Simulation summary

We ran r²SCAN with HSE06 band edges on hydrogen at an interstitial site (H_i) in Al4 Ba1 O7 [Pmn21] (growth conditions giving the lowest defect formation energy) (remark: further charges may be stable) and found that its formation energy at the VBM for charge state +1 is -2.48 eV and its formation energy at the VBM for charge state -1 is 6.36 eV. We ran r²SCAN+rVV10 on Ag2RhBr6 [P-31m] and found that its computed E_g is 0.00 eV. When Co1 La2 Ra1 S5 [I4/mcm] is calculated with r²SCAN, the average volume per atom is 24.6 Å^3/atom. We ran HSE on Al1 Ba3 N3 [P21/c] and found that its ΔH_f is -0.70 eV atom⁻¹. When Al2 Cu1 Ga2 Sb3 Te2 [I-4m2] is calculated with r²SCAN, the computed E_g is 0.77 eV. We ran GGA-PBEsol on Bi1 O5 P1 [C2/c] and found that its direction-averaged hole mass m_h (harmonic mean) is 2.337 m_0, its polycrystalline shear modulus in the Voigt-Reuss-Hill approximation is 31.24 GPa, its modulus of elasticity (Hill average) is 79.84 GPa, its Poisson's ratio (Voigt–Reuss–Hill average) is 0.278 and its longitudinal sound speed in the polycrystalline material is 4.305 km s⁻¹. When Al1 Ga1 Hg1 Sc1 [Pmmm] is calculated with HISS, the S-wave velocity of the polycrystalline material is 2.645 km s⁻¹ and the Debye temperature from elastic wave velocities is 331.2 K. We ran PBEsol + SOC on ZrNiBi [F-43m] and found that its maximum phonon energy is 24 meV. We ran r²SCAN+rVV10 on Cu2 Si1 Te4 [P-42m] and found that its computed E_g^SOC is 0.00 eV. We ran r²SCAN on Ga2 Pd1 Yb1 [Cmcm] and found that its abs. cross section per particle volume (small sphere in water, 400–700 nm) is 20 μm²/μm³ and its abs. cross section per particle volume (small sphere in water, 700–1350 nm) is 5.7 μm²/μm³. When p-type conduction in O5 Sr3 Ti1 [I4/mcm] is calculated with r²SCAN + SOC, the Seebeck coefficient at 900 K and a carrier concentration of 1e+18 cm⁻³ is 844 μV K⁻¹, the Seebeck coefficient at 900 K and a carrier concentration of 1e+19 cm⁻³ is 646 μV K⁻¹, the Seebeck coefficient at 900 K and a carrier concentration of 1e+20 cm⁻³ is 448 μV K⁻¹ and the Seebeck coefficient at 900 K and a carrier concentration of 1e+21 cm⁻³ is 248 μV K⁻¹. We ran r²SCAN on Fe3 Mn1 Ta4 [P4/mmm] and found that its ħω_p is 4.37 eV, its r.m.s. Fermi speed is 4.50 ×10⁵ m/s, its ρ·λ is 12.6 ×10⁻¹⁶ Ω m², its lowest Drude plasma frequency is 3.49 eV, its ω_p,max is 4.74 eV and its ρ × λ (best axis) is 10.5 ×10⁻¹⁶ Ω m². When Ag1 O1 [P21/c] is calculated with r²SCAN, the rms displacement of Ag along the a axis at 298 K is 0.111 angstrom, the rms displacement of Ag along the b axis at 298 K is 0.121 angstrom, the rms vibrational amplitude of silver in the c direction at 298 K is 0.109 angstrom, the rms displacement of O along the a axis at 298 K is 0.111 angstrom, the rms displacement of O along the b axis at 298 K is 0.116 angstrom and the rms vibrational amplitude of oxygen in the c direction at 298 K is 0.098 angstrom. We ran SevenNet-l3i5 (machine-learned potential) on Cu2Co [P-3m1] (remark: without LO-TO splitting) and found that its ω_max(Γ) is 282 1/cm. When O3 Sn1 W1 [P1] is calculated with r²SCAN+rVV10, the average volume per atom is 14.7 Å^3/atom. We ran DFT-LDA on Mo1 Pb2 S4 Se2 [P-3m1] (remark: doubtful) and found that its DOS near E_F (about ±0.2 eV) is 0.515 states/eV per atom. We ran r²SCAN on Y2AlSi [Amm2] and found that its ρ_calc is 4.12 g/cc, its energy above the convex hull of competing phases is -17 meV per atom, its cohesive energy is 4.86 eV atom⁻¹ and its DOS at the Fermi level is 0.33 per eV per atom. We ran r²SCAN on the (102) surface plane of Co2 Ir1 Sc5 [I4/mcm] and found that its work function is 3.55 eV. We ran r²SCAN+rVV10 on Br1 Cl6 K1 Tc1 [C2] and found that its principal component of the electric field gradient at the potassium site is -1.93 ×10²¹ V/m², its K quadrupolar asymmetry parameter η_Q is 0.82, its magnitude of the K quadrupole coupling constant is 2.81 MHz, its highest-frequency K NQR line is 1.56 MHz, its principal component of the electric field gradient at the technetium site is -8.06 ×10²¹ V/m² and its Tc quadrupolar asymmetry parameter η_Q is 0.08. We ran HSE on Fr2In2I3Br [Pm] and found that its computed E_g is 2.88 eV. We ran r²SCAN on Ti3ZnO [Cmcm] and found that its absorptive part ε_2 of the interband dielectric function averaged from 800 to 2500 nm is 29. When Ag7 Al5 La1 [Imm2] is calculated with r²SCAN, the lightness in the CIE L*a*b* color space is 84, the redness (a*) is -1, the CIELAB b* is 4 and the C* (CIELAB color) is 4. We ran r²SCAN on rhombohedral MoB2 and found that its net magnetic moment μ is 0.00 μB per atom. Measurements on K2ReCl6 (Fm-3m) find an ordered moment of 2.6 μB (for Re, neutron diffraction). When antifluorite K2ReCl6 is calculated with GGA-PBEsol (remark: not the ground state), the largest single-site spin moment (m_max) is 2.292 Bohr magnetons. When Ca1 O6 Pb2 W1 [P21/c] is calculated with r²SCAN, the E above hull is 54 meV per atom, the cohesive energy is 5.44 eV atom⁻¹, the ρ_calc is 8.64 g/cc and the ΔE_f with SOC is -2.099 eV atom⁻¹. When Cl6 Li2 Ti1 [P-31m] is calculated with HSE06+BSE, the binding energy of the lowest Q = 0 exciton is 1.761 eV and the energy of the first bright exciton is 2.094 eV. When Ag1 Au2 In1 Te4 [I-42m] is calculated with r²SCAN+rVV10, the bulk modulus B_0 is 55 GPa. When Br3 Hf2 I3 [P-62m] is calculated with HSE, the computed E_g is 0.61 eV. When aluminum incorporated on the zinc sublattice paired with fluorine at an interstitial site (Al_Zn–F_i) in Ga1 In1 O4 Zn1 [P2/m] (ordered arrangement of the alloy atoms) is calculated with HSE (remark: F_i can rearrange into a lower defect), the complex binding energy for Fermi energy at mid-gap (positive = bound) is 0.75 eV, the complex binding energy for Fermi energy at the conduction band edge (positive = bound) is 0.75 eV and the complex binding energy for neutral pair from neutral constituents (positive = bound) is 2.83 eV. We ran r²SCAN on Ba2 La1 Pt1 [P4/nmm] and found that its net magnetic moment μ is 0.03 μB per atom. When As1 Sb1 Sr4 [P4/mmm] is calculated with r²SCAN+rVV10, the DOS at the Fermi level is 0.44 per eV per atom. When Au1 Ga4 Rh1 [Imma] is calculated with r²SCAN, the ε_2 at 0.5 eV excluding the intraband (Drude) term is 115, the ε_2 at 0.75 eV excluding the intraband (Drude) term is 65, the ε_2 at 1 eV excluding the intraband (Drude) term is 31, the ε_2 at 1.25 eV excluding the intraband (Drude) term is 20, the ε_2 at 1.5 eV excluding the intraband (Drude) term is 15 and the ε_2 at 2 eV excluding the intraband (Drude) term is 9.4.